Calculated properties

Ca2ZnSi2 in C2/m by r2SCAN meta-GGA -> cell volume (Z = 4) 443.2 Å³, volume per atom 22.16 Å³
Cu3Cd2Ge in P4_132 by r2SCAN meta-GGA -> volume of the unit cell 362.9 Å³, number of atoms in the cell 24